Calculations on AuIn2 (R-3m) with r²SCAN yield a unit cell volume (hexagonal axes, 36 atoms) of 881.6 Å³. With PET-OMat-S (machine-learned potential), we obtain for ordered Cd₀.₂Mg₀.₈S₀.₈Te₀.₂ (R3m) a conventional cell volume (hexagonal axes) of 764.9 Å³, a number of atoms in the cell of 30 and a volume per atom of 25.50 Å³. With r²SCAN, we obtain for SrThCu₂Ge₂N₂ (P4mm) a unit cell volume of 130.0 Å³, a number of atoms in the cell of 8 and a volume per atom of 16.25 Å³. With GGA-PBE, we obtain for manganese(II) metaphosphate (MnP₂O₆) (C2) a cell volume (Z = 4) of 820.4 Å³.